Computed values

Within LDA, the P$_\text{Sb}$ defect in a sheet of SbBO$_{3}$ (substituted fraction x = 1/6) (remark: doubtful) is found to have an electron affinity χ of 2.9 eV. La$_{3}$Ta$_{2}$N$_{5}$S$_{2}$ (I4/mmm, No. 139) was studied in r2SCAN+SOC, where its band gap E$_{g}$ including spin-orbit coupling (r2SCAN) equals 0.62 eV. The v$_\text{La}^{×}$ defect (14-fold site) in Mg$_{3}$La$_{4}$Ag (P4/mmm, No. 123) (32-atom simulation cell) was studied in HISS, where its density of states within about 0.4 eV of the Fermi energy equals 0.798 states/eV per atom. Er on Ag's site in Ag2BeGeS4 (I-4) (site 2c at 0 0.5 0.25, in the growth that favours it most) was studied in r2SCAN with HSE06 band edges (remark: further charges may be stable), where its formation energy at the VBM for charge state +2 equals -0.30 eV, its formation energy at the VBM for charge state +1 equals 1.36 eV and its formation energy at the VBM for charge state 0 equals 2.87 eV.